C$_{32}$H$_{28}$Cl$_{4}$CuN$_{6}$O$_{2}$ (P$\bar{1}$) by HSE → highest Cu on-site moment magnitude within atom-centered spheres 0.68 Bohr magnetons
SrGa$_{2}$Te$_{4}$ (I422) by r2SCAN+rVV10 → energy above hull (E$_{hull}$) 11 meV/atom, cohesion energy 3.44 eV/atom, D$_{calc}$ 5.38 g/cm3, DFT+SOC formation energy -0.858 eV/atom
Ag$_{3}$Sn(10$\bar{1}$0) surface (P6$_{3}$/mmc), 10.3 Å thick film by r²SCAN → E$_{vac}$ − E$_{F}$ 4.3 eV
ReN2 (P21/c) by r²SCAN → elastic shear modulus 270 GPa, elastic modulus 664 GPa, Poisson's ratio 0.23, D$_{calc}$ 13.3 g/cm3, bulk modulus B 405 GPa, elastic anisotropy index Aᵁ 0.13
NaMgHSe (R$\bar{3}$m) by r2SCAN shifted to the HSE06 gap → refractive index in the long-wavelength limit 1.92, ε$_{∞}$ 3.70, real refractive index (589 nm) 1.99, optical anisotropy Δn in the long-wavelength limit 0.045, refractive-index anisotropy at 589 nm 0.050, constringence 19
RbLiCl2 (P4/nmm), +1.6% uniaxial strain along [001] by PET-OMat-S (machine-learned potential) → mean atomic volume 27 Å³/atom
Ta$_{5}$WAu$_{2}$ (P$\bar{4}$m2) by HSE (remark: doubtful: it includes the strain energy of another functional's geometry) → heat of formation 0.0 eV/atom
Hf$_{3}$MnCo$_{8}$ (R3m), double counting: fixed, kelvin: 600 by r2SCAN+DMFT at 600 K with a fixed double counting, paramagnetic → paramagnetic DMFT band gap 0.0 eV, maximum single-axis long-lived local moment of the paramagnetic phase from DMFT 3.53 Bohr magnetons, highest DMFT-calculated instantaneous local moment along the quantization axis 3.69 Bohr magnetons
NaMgIrH$_{6}$ (F$\bar{4}$3m) by GGA-PBEsol → softest optical mode frequency at q = 0 (negative if unstable) 144.2 cm^-1, one-third of the trace of the high-frequency dielectric tensor 4.433, polarization-averaged long-wavelength refractive index 2.106, birefringence n$_{∥}$ − n$_{⊥}$ relative to the optic axis 0.000
distrontium rhodate (I4$_{1}$/acd) by r²SCAN → intraband plasma frequency 2.00 eV, Fermi velocity v$_{F}$ (rms) 2.37 ×10⁵ m/s, electrical resistivity times electron MFP 31.8 ×10⁻¹⁶ Ω m², minimum plasma energy ħω_p 0.21 eV, Drude plasma energy (maximum over directions) 2.44 eV, ρ × λ (best axis) 21.3 ×10⁻¹⁶ Ω m²
Se$_{2}$S (P1) by r2SCAN and r2SCAN+rVV10 (remark: signs depend on the cell's orientation) → electronic term of the EO tensor element r$_{22}$ -3.03 pm/V, electronic term of the EO tensor element r$_{11}$ -0.79 pm/V, electronic term of the EO tensor element r$_{12}$ -0.22 pm/V, electronic term of the EO tensor element r$_{33}$ -0.37 pm/V, electronic term of the EO tensor element r$_{31}$ -0.01 pm/V, electronic term of the EO tensor element r$_{51}$ -0.28 pm/V
Pt$_{3}$Te$_{4}$/ZnO(0001) Schottky contact by r²SCAN → interface energy 1.27 J m-2
Zr$_{7}$Ir$_{3}$ (P6$_{3}$mc) by r²SCAN → unscreened free-carrier plasma energy ħω_p 1.76 eV, energy of the lowest-lying plasmon 16.60 eV, plasmonic quality factor −ε$_{1}$/ε$_{2}$ at 633 nm 0.14, solar absorptance α$_{s}$ (opaque) 40 %, T$_{vis}$ of a 10 nm film 22 %, hyperbolic window width 0.00 eV
ordered In$_{0.5}$Al$_{0.5}$As (P3m1) by r²SCAN → softest optical mode frequency at q = 0 (negative if unstable) 57.88 cm^-1
Ca$_{2}$Cu$_{3}$Si(010) surface (Cm), top layer Ca$_{2}$Cu$_{3}$Si, then Ca$_{2}$Cu$_{3}$Si by r²SCAN → direction-averaged surface stress (tensile positive) 1.3 N/m
Bi$_{2}$NiO$_{6}$ (P4$_{2}$/mnm) by r2SCAN+DMFT at 600 K with no U on the anions, paramagnetic, from the conductivity under 0.5 eV (remark: as a metal, which may be false) → plasma energy ħω_p from σ$_{1}$(ω) below 0.5 eV in dynamical mean-field theory 1.54 eV
Ba3Ga2Ge3 (Cmcm) by HSE → calculated E$_{g}$ 0.0 eV
VPt on AlSb(110) by r2SCAN with HSE06 band edges (remark: this method failed its lab check) → n-SBH 1.06 eV, p-SBH 0.51 eV
CdSiN$_{2}$ (Pna2$_{1}$), absolute temperature 300 K by r²SCAN → single-grain lattice thermal conductivity κ$_{l}$ (a axis, 100 nm grain) 6.9 W m⁻¹ K⁻¹, intragrain lattice thermal conductivity along b for a grain size of 100 nm 7.7 W m⁻¹ K⁻¹, phonon thermal conductivity in the c direction inside one 100 nm grain 7.8 W m⁻¹ K⁻¹
Ni$_{2}$PdP (Cmcm) by r²SCAN → D$_{calc}$ 8.94 g/cm3, decomposition energy (negative if stable) -25 meV/atom, cohesion energy 4.68 eV/atom, total density of states (TDOS) at E$_{F}$ 0.41 per eV per atom
Cs$_{2}$CuNbS$_{4}$ (Fddd) by r2SCAN+rVV10 → energy separation between the two highest valence bands 0.00 eV
Tl$_{3}$SmBi$_{2}$S$_{6}$ (C2/m) by r2SCAN+rVV10 → electron effective mass at 7° from [10$\bar{1}$] 0.17 m_0, conduction-band effective mass along b 0.36 m_0, electron effective mass at 12° from [101] 0.38 m_0
La0.5Sc0.5VO4 (I41/amd), random alloy by HSE → calculated E$_{g}$ 4.2 eV
Sr3In4Pb (Cmcm) by r2SCAN + SOC (remark: The undoped crystal's own electrons and holes change the coefficient by 10 μV/K or more up to 10²⁰ per cm³ at 300 K, up to 10²¹ at 600 K and up to 10²¹ at 900 K, and the second set's often at heavier doping and lower temperature too. Those values hang on the overlap, and on giving electrons and holes the same relaxation time. r2SCAN can close a real gap. HSE06 gives these bands no gap) → intrinsic thermopower at 300 K 2 μV K⁻¹, intrinsic thermopower at 600 K 3 μV K⁻¹, intrinsic thermopower at 900 K 5 μV K⁻¹
InAl$_{2}$NP$_{2}$ (I$\bar{4}$m2), under uniaxial strain of -3% in the [001] direction by TPSSh → calculated minimum direct energy gap 1.190 eV
FeSeS (P2$_{1}$/c) by HSE → calculated E$_{g}$ 1.9 eV
Zr3PtCu2Al3 (P-62m) by r²SCAN → 4d-projected local density of states at the Fermi level per eV per zirconium atom 0.82, 5d-projected local density of states at the Fermi level per eV per platinum atom 0.11, 3d-projected local density of states at the Fermi level per eV per copper atom 0.15, 3p-projected local density of states at the Fermi level per eV per aluminum atom 0.17
La$_{2}$Pt$_{6}$GeB (I4mm) by r²SCAN → volume-specific absorption cross-section σ$_{abs}$/V of a small sphere in H₂O (400–700 nm) 14 μm²/μm³, volume-specific absorption cross-section σ$_{abs}$/V of a small sphere in H₂O (700–1350 nm) 4.0 μm²/μm³
MnPd3Au2Ni6 (Pmm2) by GGA-PBEsol → spin polarization near E$_{F}$ -39.33 %
Ba$_{2}$NdMoO$_{6}$ (P$\bar{1}$) by r2SCAN+U (remark: 4f levels left out) → energy above hull (E$_{hull}$) 4 meV/atom, D$_{calc}$ 6.47 g/cm3, total magnetic moment μ$_{tot}$ excluding 4f electrons 0.00 μB per formula unit
Cu$_{3}$Zn$_{2}$Si (P6$_{3}$/mmc) by r²SCAN → mean net atomic charge of Cu from Bader analysis -0.24 e, mean net atomic charge of Zn from Bader analysis 0.40 e, mean net atomic charge of Si from Bader analysis -0.09 e
potassium monouranate (I4/mmm), under biaxial strain of +2% in the (100) plane by DSH → calculated minimum direct energy gap 6.269 eV